First-principles data

the RPA on the bulk modulus (on r2SCAN's orbitals) gives CdZn2BAs4 (I-42m) a random phase approximation (RPA) bulk modulus B of 69 GPa.